Task: estimate the OFR2 result for ZrW2CrN2 in P4mm.
Answer: unit cell volume 71.28 Å³ and number of atoms in the cell 6

Task: estimate the PET-OMat-S (machine-learned potential) result for IrCoNi<sub>2</sub>Si<sub>4</sub> in Pm.
Answer: unit cell volume (8 atoms) 102.2 Å³

Q: What does optB88-vdW give for C15 TaCo<sub>2</sub> in Fd-3m?
A: The unit cell volume (Z = 8) is 302.2 Å³.

Task: estimate the r2SCAN result for double perovskite NaLa<sub>2</sub>RuO<sub>6</sub>.
Answer: unit cell volume (20 atoms) 266.4 Å³

Task: estimate the PBE result for hcp Tl.
Answer: unit cell volume 63.01 Å³ and number of atoms in the cell 2

Task: estimate the r²SCAN+rVV10 result for CdZn<sub>3</sub>Hg<sub>2</sub>S<sub>5</sub>Se in Cm.
Answer: unit cell volume 543.0 Å³ and number of atoms in the cell 24

Task: estimate the r2SCAN result for FeNiPtGe in Pmmm.
Answer: unit cell volume (4 atoms) 52.12 Å³

Task: estimate the RPBE result for Sn<sub>2</sub>ZnCd<sub>3</sub>SSe<sub>5</sub> in P3m1.
Answer: unit cell volume (12 atoms) 385.5 Å³ and volume per atom 32.13 Å³